Simulation summary

r²SCAN run on CuMgY₂ in No. 63 finished: absorption cross section per particle volume (C_abs/V) for a small sphere immersed in water, 400 to 700 nm = 20 μm²/μm³, absorption cross section per particle volume (C_abs/V) for a small sphere immersed in water, 700 to 1350 nm = 7.0 μm²/μm³
r2SCAN+rVV10 run on C₈H₁₁Cl₂CuN₂ in No. 2 finished: copper electric field gradient (V_zz) = 3.39 ×10²¹ V/m², quadrupole asymmetry parameter for copper = 0.34, absolute value of the nuclear quadrupole coupling constant of copper = 18.1 MHz, highest-frequency Cu NQR line = 9.20 MHz